When Rb4SrBr6 (R-3c) is calculated with r2SCAN+rVV10, the nearest neighbours (Sr–Br) is 3.01 Å and the nearest neighbours (Rb–Br) is 3.40 Å.
We ran r²SCAN on In2Ti6N (P-3m1) (remark: metallic, and in good metals electrons carry most of the heat) and found that its bulk over shear modulus is 1.82, its longitudinal sound speed is 5.87 km/s, its transverse sound speed is 3.30 km/s, its mean sound speed is 3.67 km/s, its Debye temperature is 431 K and its minimum lattice thermal conductivity is 1.1 W/(m K).
When the ZrGa2–H-terminated diamond(110) interface is calculated with r2SCAN with HSE06 band edges (remark: this method failed its lab check), the electron barrier is 4.96 eV and the hole barrier is 0.33 eV.
When Al2BaTeO6 (C2/c) is calculated with r²SCAN, the elastic constant (C46) is -4.6 GPa.
We ran G0W0 from r2SCAN on ordered ZnTe0.25Se0.75 (I-42m) (against: water) and found that its computed band gap by G0W0 is 2.54 eV.
We ran RPA on skutterudite cobalt triphosphide (on the r2SCAN structure) (remark: from ferromagnetic hcp Co) and found that its formation energy is -0.5 eV/atom. In experiments on it, the formation enthalpy is -65 kcal/mol (298 K).
We ran r2SCAN+rVV10 on VPd3Se4 (P-43m) and found that its electrons per atom (filled shells, Pd 4d) is 9.0, its band centre from the Fermi level (filled shells, Pd 4d) is -3.12 eV, its electrons per atom (filled shells, V 3d) is 4.0, its band centre from the Fermi level (filled shells, V 3d) is -2.29 eV, its electrons per atom (filled shells, Se 4p) is 4.3 and its band centre from the Fermi level (filled shells, Se 4p) is -3.97 eV.
When Va_Zn in Zn2SrAs2 (P-3m1) (in the growth that favours it most) is calculated with r2SCAN with HSE06 band edges, the formation energy with Fermi level at valence band top (charge 0) is 1.61 eV, the formation energy with Fermi level at valence band top (charge -1) is 1.63 eV and the formation energy with Fermi level at valence band top (charge -2) is 1.69 eV.
We ran r²SCAN on Sc6Co2Si (Immm) and found that its resistivity times mean free path along worst axis is 83.0 ×10⁻¹⁶ Ω m².
When Zr3Tm4O12 (P-1) is calculated with r²SCAN, the electron density of states mass is 2.2 m_e, the effective density of conduction states at 300 K is 8.3e+19 per cm³, the distance to the next conduction band is 0.33 eV, the hole mass is 3.0 m_e, the hole density of states mass is 4.8 m_e and the effective density of valence states at 300 K is 2.6e+20 per cm³.
We ran r²SCAN on Pu4PS3 (I4/mmm) and found that its volume is 23 Å³/atom.
We ran r²SCAN on ZnAg9 (P4/m) and found that its volume is 17 Å³/atom.